Hf₂CB (space group R-3m) by DFT-PBEsol → density of states within about 0.2 eV of the Fermi level 0.382 states/eV per atom, mean Fermi velocity 5.982 10⁵ m/s, Drude plasma energy (mean over directions) 5.662 eV, Drude plasma energy (in the basal plane) 6.197 eV, Drude plasma energy (along c) 4.403 eV, resistivity times mean free path, ρλ (mean over directions) 10.49 10⁻¹⁶ Ω m²
zinc-blende ZnSe (space group F-43m), +2% (111) biaxial strain, out-of-plane dimension fixed by LAK → energy relative to the unstrained cell 10.34 meV/atom, mean in-plane stress, positive in tension 3.014 GPa
hexagonal close-packed Y, under an applied pressure of 1 GPa by DFT-PBEsol → change in volume -2.306 %
Ti₃PdPt₂Sn₃ (space group P3m1) by hybrid DFT (HSE06) → computed band gap 1.1 eV
Cs₂InBi (space group Ibca) by DFT (r2SCAN) → formation energy -0.4 eV per atom
NbWS₄ (space group Pm), atomically thin sheet, layer number N = 1 by PBE+D3(BJ) → cleavage energy 0.6 J/m²
rutile GeO₂ (space group P4₂/mnm), under an applied pressure of 1.5 GPa by DFT-PBE → hole mass (harmonic mean over directions) 1.342 m_e
hexagonal Ni₃N by DFT (r2SCAN) → shear modulus 79 GPa, Young's modulus 213 GPa
LiCaBi (space group P-62m) by r2SCAN+rVV10 → computed band gap 1.1 eV
Li₃NbS₄ (space group I-42m), gap: HSE06 by the Bethe-Salpeter equation (on r2SCAN's bands, from HSE06's gap) → photon energy of the first bright exciton (counted from HSE06's gap) 2.55 eV
cubic SrTiO₃ (space group Pm-3m) by DFT-PBEsol → mean electronic relative permittivity 6.357 [expt.: electronic permittivity = 5.2 (perovskite)]
ZrBiSb (space group Pnma) by DFT (r2SCAN) → net magnetic moment 0.0 μB per atom
BaAgSn (space group P6₃/mmc) by DFT (r2SCAN) → bulk modulus 37 GPa
GaB₂N₂P (space group P3m1), fixed AlB₂N₂P cell by DFT (r2SCAN) → hole mass (harmonic mean over directions) 0.356 m_e
Ba₂HfPoO₆ (space group R-3) by hybrid DFT (HSE06) → computed least direct gap 4.05 eV, density 8.04 g/cm³, energy above competing phases 30 meV/atom
Y₂AuIn (space group Fm-3m) by DFT-PBE → density 8.03 g/cm³, energy above competing phases 52 meV/atom, cohesive energy 4.09 eV/atom, states at Fermi level 0.65 per eV per atom